DFT results

formula  symmetry  functional  result
NaCuAgPS4  I-4  PET-OMat-S (machine-learned potential)  cell volume V (16 atoms) 333.5 Å³
body-centered cubic Nb  -  PBE  cell volume V (2 atoms) 36.09 Å³
Na3TaS4  I-43m, No. 217  PBE  cell volume 376.2 Å³; number of formula units Z 2
Ag2PbSnO4  P-6m2, No. 187  PBEsol  volume of the unit cell (8 atoms) 131.6 Å³